Li2Sr2ZrS5 (C2/m, no. 12); r2SCAN meta-GGA; electron effective mass: 0.60 m_e
C6H7BrO3 (P212121); r2SCAN+rVV10; electron effective mass: 2.50 m_e
Fr2KSbH2F4 (I4/mmm, no. 139); GGA-PBEsol; electron effective mass: 0.69 m_e
Zr3SnO8 (I-42m); r2SCAN meta-GGA; electron effective mass: 1.30 m_e
CdCN2 (R-3m, no. 166), (0001)-plane biaxial strain: -1.6%; vdW-DF-cx; electron effective mass: 0.69 m_e
LiMnF4·H2O (Pnma); r2SCAN+U; electron effective mass: 4.30 m_e
TlSmW2O8 (C2/c, no. 15); r2SCAN meta-GGA; electron effective mass: 1.90 m_e
Na2TlNpS4 (P2/m, no. 10); r2SCAN meta-GGA; electron effective mass: 3.80 m_e
Cd2HgSTe2 (Imm2, no. 44); HISS; electron effective mass: 0.10 m_e
Ca(AsF6)2 (I-42d, no. 122); r2SCAN meta-GGA; electron effective mass: 1.20 m_e
YNb(PO4)2(SO4) (Cc, no. 9); r2SCAN meta-GGA; electron effective mass: 5.60 m_e
Ba3YRu2O9 (P63/mmc); r2SCAN meta-GGA; electron effective mass: 9.50 m_e
Sr5Te4S (I4/mmm); r2SCAN+rVV10; electron effective mass: 0.38 m_e
Cs2H6GeO6 (R-3, no. 148); r2SCAN meta-GGA; electron effective mass: 0.43 m_e
ordered Hg0.2Zn0.8S0.8Te0.2 (R3m, no. 160); HSE06 hybrid DFT; electron effective mass: 0.16 m_e
C6H6GaIO2 (P-1); rVV10; electron effective mass: 2.56 m_e